DFT results

At the r²SCAN level, Ca2NiSn3 (space group Fmmm) shows a plasma frequency of 3.08 eV, a rms Fermi velocity of 4.64 ×10⁵ m/s, a resistivity times mean free path of 25.9 ×10⁻¹⁶ Ω m², a lowest plasma frequency of 2.80 eV, a highest plasma frequency of 3.25 eV and a resistivity times mean free path along best axis of 23.2 ×10⁻¹⁶ Ω m². According to HSE06+SOC, the InP0.25As0.75/Al0.5In0.5As heterojunction (substrate: InP(001)) has an electron barrier from the first layer into the second of 0.576 eV, a hole barrier from the first layer into the second of 0.283 eV, a calculated first layer's gap of 0.570 eV and a calculated second layer's gap of 1.43 eV. According to r2SCAN+U and HSE06, Co2O5P (space group C2/c) has a strongest infrared line of 552 cm-1, a strongest infrared line's intensity of 1927 km/mol, a total infrared intensity of 8889 km/mol and a highest polar longitudinal frequency of 1138 cm-1. At the r²SCAN level, SZr3 (space group I-4) shows a states at the Fermi level of 0.71 per eV per atom.